Calculated properties

[r²SCAN+D3(BJ)] Ag₂BiF₈ in C2/m: density of states within about 0.4 eV of the Fermi level = 0.364 states/eV per atom
[DFT (r2SCAN)] La₂Ni₉Ga in Cmmm: bulk modulus = 143 GPa